r2SCAN predicts that CrNi₄ (space group I4/m) has a bulk modulus of 200 GPa.
PBEsol gives ScBiS₂ (space group P1) a bulk modulus of 43 GPa.
r2SCAN gives CaNi₄B (space group P6/mmm) a bulk modulus of 151 GPa.
r2SCAN+U predicts that Ba5Mn3O12Cl (space group P63/m) has a bulk modulus of 62 GPa.
MS2 predicts that NdScO3 (space group Pnma) has a bulk modulus of 174 GPa.
r2SCAN+U predicts that Ti7Tc3O20 (space group I41md) has a bulk modulus of 238 GPa.
r2SCAN predicts that CuCo4S8 (space group F-43m) has a bulk modulus of 86 GPa.
PBEsol predicts that Ni₈Mg (space group I4/mmm) (on the lattice of Ni8Al) has a bulk modulus of 217 GPa.
r2SCAN gives YbCo₄P₁₂ (space group Im3̄) a bulk modulus of 149 GPa.
r2SCAN predicts that Y₂ScCu₃ (space group P4/mmm) has a bulk modulus of 81 GPa.
r2SCAN+rVV10 gives SrGeSe₃ (space group C2/m) a bulk modulus of 35 GPa.
r2SCAN predicts that Ti₂CrIr (space group P4/mmm) has a bulk modulus of 187 GPa.
r2SCAN predicts that Zr₁₆Au₁₇In₁₅ (space group Fmm2) has a bulk modulus of 115 GPa.
r2SCAN gives Sc₄NiPt₃Sb₄ (space group P4̄3m) a bulk modulus of 120 GPa.
r2SCAN gives Co₃BeSi₄ (space group Immm) a bulk modulus of 200 GPa.
r2SCAN gives MnTi₂Se₄ (space group C2/m) a bulk modulus of 62 GPa.
r2SCAN+rVV10 predicts that Cs₂MoO₂S₂ (space group C2/c) has a bulk modulus of 19 GPa.
r2SCAN+rVV10 predicts that Rb₂LiYCl₆ (space group Fm3̄m) has a bulk modulus of 27 GPa.
r2SCAN gives Ca₂YSbO₆ (space group R3̄) a bulk modulus of 142 GPa.
SevenNet-0 (machine-learned potential) gives NiPtSn₂ (space group P3̄m1) a bulk modulus of 116 GPa.
r2SCAN gives Sr₃PtIn₃ (space group C2/m) a bulk modulus of 38 GPa.
r2SCAN predicts that La15Pt44B16 (space group P4) has a bulk modulus of 167 GPa.
r2SCAN+rVV10 gives C₁₀H₂₀N₄O₄S (space group P1̄) a bulk modulus of 22 GPa.
r2SCAN predicts that Rh2MoGa (space group P4/mmm) has a bulk modulus of 252 GPa.
r2SCAN+U gives NaCrF₄ (space group P2₁/c) a bulk modulus of 50 GPa.
r2SCAN+U gives Ba₂LaWO₆ (space group P2₁/c) a bulk modulus of 129 GPa.
r2SCAN+rVV10 gives Sr₂Ga₂GeO₇ (space group P4̄2₁m) a bulk modulus of 99 GPa.
SevenNet-0 (machine-learned potential) predicts that Sc₂RuAgC (space group P4/mmm) has a bulk modulus of 128 GPa.
PBEsol predicts that NbW₄CrN₆ (space group P6̄m2) (spins ferromagnetic) has a bulk modulus of 362 GPa.
MACE-MPA-0 (machine-learned potential) predicts that TiAgNiAl (space group F4̄3m) has a bulk modulus of 135 GPa.
HSE06+D3(BJ) predicts that Sc2N (space group R-3m) has a bulk modulus of 120 GPa.
r2SCAN predicts that MoFe₅ (space group F4̄3m) has a bulk modulus of 153 GPa.